First-principles data

| Formula | Space group | Theory | Result |
|---|---|---|---|
| Hg5S2Te3 | I-4m2 | PET-OMAD-S (machine-learned potential) | unit cell volume 612.9 Å³; number of formula units Z 2 |
| Fe7Ga3 | C2/m | PBEsol | unit cell volume (Z = 2) 235.0 Å³ |
| TiFe4Au | F-43m | EAM (force field) | unit cell volume 318.0 Å³; number of formula units Z 4 |
| Ca2Rh3IrAs4 | P-4m2 | r2SCAN | unit cell volume 178.6 Å³; number of atoms in the cell 10 |
| Hg2Mg3S4Se | R3m | PET-OMat-S (machine-learned potential) | unit cell volume (hexagonal axes) 759.9 Å³; number of atoms in the cell 30; volume per atom 25.33 Å³ |
| MgSc2O4 | Pnma | r2SCAN | unit cell volume (28 atoms) 306.3 Å³; volume per atom 10.94 Å³ |
| AgZn2O(BO3) | P21/c | HSE06 | unit cell volume 395.8 Å³; number of atoms in the cell 32 |
| Cu2HgSiS2TeSe | P1 | PET-OMat-S (machine-learned potential) | unit cell volume (Z = 1) 180.7 Å³ |